Calculated properties

bilayer SnPO3F; r2SCAN+rVV10 (remark: this method failed a lab check: normal stiffness); normal traction–separation stiffness: 65.7 GPa/nm